Simulation summary

Crystal; Method; p-type limit of EF − EV [eV]; n-type doping limit below the CBM [eV]
wurtzite-stannite Ag₂HgSnSe₄; r2SCAN+rVV10 with HSE06 band edges; 0.17; -0.22